At the AMSET (on r2SCAN's bands) level, HfGe2N4 in R-3m (wavelength: 355, thickness: 2000, diameter: 50, bias: 3, gap: HSE06, bands: semilocal) shows a μ_n (photodiode) of 293.6 cm²/(V s) and a hole mobility in the photodiode of 50.5 cm²/(V s).
At the AMSET (on r2SCAN's bands) level, DyCu3S3 in R-3 shows a μ_n (photodiode) of 31.5 cm²/(V s) and a hole mobility in the photodiode of 41.5 cm²/(V s).
At the AMSET (on r2SCAN's bands) level, orthorhombic GaAlN2 in Pmn2_1, orthorhombic (wavelength: 248, thickness: 2000, diameter: 50, bias: 3, gap: HSE06, bands: semilocal, shift: 0.74) (remark: with an input set by hand) shows a μ_n (photodiode) of 1116.2 cm²/(V s).
According to AMSET (on HSE06's bands), monoclinic InGaSe3 in Cm, monoclinic (wavelength: 980, thickness: 1500, diameter: 20, bias: 2, gap: HSE06, bands: hse06, shift: -0.5) (remark: with an input set by hand) has a μ_n (photodiode) of 233.6 cm²/(V s) and a hole mobility in the photodiode of 18.2 cm²/(V s).